First-principles data

Compound	Space group	Theory	Result
Fe3CrSb4	P-3m1	r2SCAN	Cr-projected spin moment magnitude from a calculation with spin-orbit coupling 3.30 μB; Fe-projected spin moment magnitude from a calculation with spin-orbit coupling 2.51 μB
Pt8NiFe2	C2/m	r2SCAN	Fe-projected spin moment magnitude from a calculation with spin-orbit coupling 3.42 μB; Ni-projected spin moment magnitude from a calculation with spin-orbit coupling 0.98 μB; Pt-projected spin moment magnitude from a calculation with spin-orbit coupling 0.31 μB; net μ_spin (SOC) 9.95 μB per formula unit
CuFrCl3	C2/c	r²SCAN+rVV10	Cu-projected spin moment magnitude from a calculation with spin-orbit coupling 0.58 μB; Cl-projected spin moment magnitude from a calculation with spin-orbit coupling 0.11 μB
Cr4GaCuTe8	F-43m	r²SCAN+rVV10	Cr-projected spin moment magnitude from a calculation with spin-orbit coupling 3.11 μB; net μ_spin (SOC) 11.87 μB per formula unit
CuIrNi14	Amm2	r2SCAN	Ir-projected spin moment magnitude from a calculation with spin-orbit coupling 0.59 μB; net μ_spin (SOC) 10.87 μB per formula unit
Ir4RuMn	Pmmm	r2SCAN	Mn-projected spin moment magnitude from a calculation with spin-orbit coupling 3.39 μB
Ta4MnS10	R3m	r²SCAN+rVV10	Mn-projected spin moment magnitude from a calculation with spin-orbit coupling 2.97 μB; net μ_spin (SOC) 0.82 μB per formula unit
Ga2Ir2CoMn2V	P-4m2	r2SCAN	V-projected spin moment magnitude from a calculation with spin-orbit coupling 2.23 μB; Mn-projected spin moment magnitude from a calculation with spin-orbit coupling 3.29 μB; Co-projected spin moment magnitude from a calculation with spin-orbit coupling 1.36 μB; net μ_spin (SOC) 5.04 μB per formula unit
IrRh9Mn2	P4/mmm	r2SCAN	Mn-projected spin moment magnitude from a calculation with spin-orbit coupling 3.73 μB
Ta3PuTl2O12	R-3m	r²SCAN+U	Pu-projected spin moment magnitude from a calculation with spin-orbit coupling 1.14 μB
WTiCrO6	P42nm	r²SCAN+U	Cr-projected spin moment magnitude from a calculation with spin-orbit coupling 2.45 μB; W-projected spin moment magnitude from a calculation with spin-orbit coupling 0.46 μB; net μ_spin (SOC) 3.98 μB per formula unit
Li2YbSnO4	Imm2	r2SCAN	Yb-projected spin moment magnitude from a calculation with spin-orbit coupling 0.31 μB
AlPt3Mn	C2/c	r2SCAN	Mn-projected spin moment magnitude from a calculation with spin-orbit coupling 3.88 μB
U2NaRb3Te6	C2/m	r²SCAN+rVV10	U-projected spin moment magnitude from a calculation with spin-orbit coupling 2.08 μB; net μ_spin (SOC) 3.83 μB per formula unit
CuBiCsBr6	P1	r²SCAN+rVV10	Cu-projected spin moment magnitude from a calculation with spin-orbit coupling 0.48 μB; net μ_spin (SOC) 0.99 μB per formula unit
AuPt3Pd12	P4/mmm	r2SCAN	Pd-projected spin moment magnitude from a calculation with spin-orbit coupling 0.27 μB; Pt-projected spin moment magnitude from a calculation with spin-orbit coupling 0.30 μB; net μ_spin (SOC) 3.96 μB per formula unit
Ag4EuSb2	R-3m	r2SCAN	Eu-projected spin moment magnitude from a calculation with spin-orbit coupling 6.81 μB; net μ_spin (SOC) 6.94 μB per formula unit
EuBi2	Cmcm	r²SCAN+rVV10	Eu-projected spin moment magnitude from a calculation with spin-orbit coupling 6.84 μB
MnPt3	I4/mmm	r2SCAN	Mn-projected spin moment magnitude from a calculation with spin-orbit coupling 4.07 μB
TiAuS2	P63/mmc	r2SCAN	Ti-projected spin moment magnitude from a calculation with spin-orbit coupling 0.66 μB
TlCuCrS3	P21/m	r2SCAN	Cr-projected spin moment magnitude from a calculation with spin-orbit coupling 2.64 μB; net μ_spin (SOC) 2.28 μB per formula unit
Li4NiWO6	C2	r²SCAN+U	Ni-projected spin moment magnitude from a calculation with spin-orbit coupling 1.67 μB; net μ_spin (SOC) 2.00 μB per formula unit
Tl2SrCu2F7	I4/mmm	r2SCAN	Cu-projected spin moment magnitude from a calculation with spin-orbit coupling 0.42 μB; net μ_spin (SOC) 0.99 μB per formula unit
VFeTe3	P21/m	r²SCAN+rVV10	Fe-projected spin moment magnitude from a calculation with spin-orbit coupling 3.04 μB; V-projected spin moment magnitude from a calculation with spin-orbit coupling 1.59 μB